monoclinic AgPuRuO6 (space group No. 15) was studied in DFT (r2SCAN), where its density of states at the Fermi level with spin-orbit coupling equals 0.13 per eV per atom.

tetragonal Pu2RuAg (space group No. 123) was studied in DFT (r2SCAN), where its density of states at the Fermi level with spin-orbit coupling equals 1.23 per eV per atom.

orthorhombic Sc2Pt3 (space group No. 43) was studied in DFT (r2SCAN), where its density of states at the Fermi level with spin-orbit coupling equals 0.39 per eV per atom and its cohesive energy with SOC equals 5.84 eV/atom.

tetragonal Hf2ZrNi (space group No. 123) was studied in DFT (r2SCAN), where its density of states at the Fermi level with spin-orbit coupling equals 0.91 per eV per atom and its cohesive energy with SOC equals 5.74 eV/atom.

Within DFT (r2SCAN), Ba2NpVS6 (space group C2/m) is found to have a density of states at the Fermi level with spin-orbit coupling of 0.19 per eV per atom.